{"compound": "hexagonal Co₅Hf", "space_group": "P6/mmm, hexagonal", "method": "r2SCAN meta-GGA", "magnetisation [T]": 1.14, "spin polarisation at Fermi level [%]": -61}